Calculated properties

| crystal | symmetry | case | functional | result |
|---|---|---|---|---|
| AlB2 | P6/mmm | - | LDA | average DOS within approximately ±0.2 eV of the Fermi level 0.122 states/eV per atom |
| Ti2Sn | I4/mmm | +2.4% shear strain between [001] and [100] | r2SCAN+SOC | average DOS within approximately ±0.2 eV of the Fermi level 1.070 states/eV per atom; Fermi-surface average of vF 1.871 10⁵ m/s; ΔE vs. the undeformed cell 3.144 meV per atom; shear stress component 2.301 GPa |